First-principles data

- HgTaS2 in No. 194: r2SCAN+rVV10, from the optical spectrum plasma energy of the free electrons 3.18 eV
- NaPtB in Pbam: r2SCAN, from the optical spectrum plasma energy of the free electrons 4.30 eV
- Tl2HgGaTe5 in Imm2: r2SCAN+rVV10, from the optical spectrum plasma energy of the free electrons 4.11 eV
- Ca3BiF4 in No. 123: r2SCAN+rVV10, from the optical spectrum plasma energy of the free electrons 4.18 eV
- Na4AuTl in No. 69: r2SCAN, from the optical spectrum plasma energy of the free electrons 3.87 eV
- BaZrSe2 in No. 123: r2SCAN, from the optical spectrum plasma energy of the free electrons 1.91 eV
- ScNiSi3 in No. 65: r2SCAN, from the optical spectrum plasma energy of the free electrons 4.20 eV
- Hg2Cd in No. 191, wavelength: 633, thickness: 10: r2SCAN, from the optical spectrum plasma energy of the free electrons 6.61 eV